At the r2SCAN+rVV10 level, C8H4N2S2 [P21/c, #14] shows an electron band mass of 8.10 m_e. According to r2SCAN+U, LaMoO4 [Cmcm, #63] (600 K) has a phonon thermal conductivity along the a axis of 4.3 W/m-K, a κ_L along b of 1.5 W/m-K and a lattice thermal conductivity κ_l in the c direction of 2.2 W/m-K. At the r²SCAN level, B2CdCu2O6 [P21/c, #14] shows a stiffness matrix element C44 of 68.7 GPa, a stiffness matrix element C55 of 45.9 GPa, a stiffness matrix element C66 of 30.4 GPa, a stiffness matrix element C15 of 27.2 GPa, a stiffness matrix element C25 of 24.4 GPa and a stiffness matrix element C35 of 61.7 GPa. At the r2SCAN with HSE06 band edges level, a C_P center in CaIr2P2 [P3221, #154] (at the allowed chemical potentials that minimize its formation energy) shows a formation energy in the +1 charge state with the Fermi level at the valence band maximum of 1.05 eV and a formation energy in the -1 charge state with the Fermi level at the valence band maximum of 1.81 eV. At the PET-OMat-S (machine-learned potential) level, AgLa2Si3 [P-6m2, #187] shows an elastic tensor component C44 of 49.51 GPa, a VRH Poisson's ratio of 0.287, a polycrystalline longitudinal elastic wave velocity v_l of 4.703 km s⁻¹, a S-wave velocity of the polycrystalline material of 2.571 km s⁻¹ and a Debye characteristic temperature from elastic data of 301.4 K. According to r²SCAN, GeIr2Li6 [R-3m, #166] has a 450 nm reflectance of 57 %, a 550 nm reflectance of 57 %, a 633 nm reflectance of 56 % and a 650 nm reflectance of 56 %. According to r²SCAN, Cu2GeMgSe4 [I-4, #82] has a strong-absorption onset (α = 10 μm⁻¹) of 1.312 eV, an optical reflectance for 589 nm light of 24.27 %, an index of refraction at 589 nm of 2.574, an extinction coefficient k at 589 nm of 0.906, an index of refraction at 193 nm of 2.602 and an extinction coefficient k at 193 nm of 1.920. According to a dielectric-dependent hybrid + SOC, an Y0.5Bi0.5ScO3/Sr0.5Ca0.5Zr0.5Ti0.5O3 heterostructure (substrate: Sr0.5Ca0.5Zr0.5Ti0.5O3(001)) has a barrier height for holes going from Y0.5Bi0.5ScO3 to Sr0.5Ca0.5Zr0.5Ti0.5O3 of 1.192 eV, a theoretical E_g(Y0.5Bi0.5ScO3) of 4.195 eV and a theoretical E_g(Sr0.5Ca0.5Zr0.5Ti0.5O3) of 4.692 eV.